Simulation summary

When Al2CuAg [R3m] is calculated with SevenNet-0 (machine-learned potential), the volume of the conventional unit cell (hexagonal axes, Z = 3) is 184.3 Å³.
We ran DFT-PBE on PdNi2 [P-3m1] and found that its volume of the conventional unit cell (Z = 1) is 37.91 Å³.
We ran DFT-PBEsol on zinc blende gallium bismuthide and found that its volume of the conventional unit cell (8 atoms) is 253.9 Å³ and its volume per atom is 31.73 Å³.
When Sc2AlInSi4O14 [C2] is calculated with SevenNet-0 (machine-learned potential), the volume of the conventional unit cell is 503.0 Å³ and the number of formula units Z is 2.